| crystal | space group | theory | remark | result |
|---|---|---|---|---|
| tetragonal LaIrGe (lanthanum iridium germanide) | P4/nmm | HSE06 | - | cell volume V 134.4 Å³; number of formula units Z 2 |
| NiCuIn4 | P4/mmm | LDA | - | cell volume V 114.9 Å³; number of formula units Z 1 |
| monoclinic Li3CrMo2O6 (lithium chromium molybdenum oxide) | C2/m | r²SCAN | not the ground state; doubtful | cell volume V (Z = 2) 217.3 Å³ |
| rhombohedral Cu3Nb4O11 (copper niobium oxide) | R-3c | r²SCAN | - | cell volume V (hexagonal axes) 1270 Å³; number of formula units Z 6 |
| AgMoP2Se6 | C2 | r2SCAN+rVV10 | - | cell volume V (Z = 2) 477.2 Å³; volume per atom 23.86 Å³ |
| trigonal NiPtAs2 (nickel platinum arsenide) | P-3m1 | SevenNet-0 (machine-learned potential) | - | cell volume V (Z = 1) 65.05 Å³ |
| tetragonal ClMoNa3O4 | P4/nmm | rVV10 | - | cell volume V 297.5 Å³; number of atoms in the cell 18; volume per atom 16.53 Å³ |
| rock-salt ZrN | Fm-3m | MACE-MPA-0 (machine-learned potential) | - | cell volume V 97.95 Å³; number of atoms in the cell 8; volume per atom 12.24 Å³ |
| RbO2Cl | Cmcm | r²SCAN | - | cell volume V (16 atoms) 320.5 Å³ |
| monoclinic C10H17BN4O5 | P21 | r2SCAN+rVV10 | - | cell volume V (74 atoms) 632.0 Å³; volume per atom 8.540 Å³ |
| trigonal Cs4O6SSe | P3m1 | HSE06 | - | cell volume V 297.8 Å³; number of formula units Z 1; volume per atom 24.82 Å³ |
| monoclinic Sn7Ge (tin germanide) | Cm | MACE-MPA-0 (machine-learned potential) | - | cell volume V 543.1 Å³; number of formula units Z 2; volume per atom 33.94 Å³ |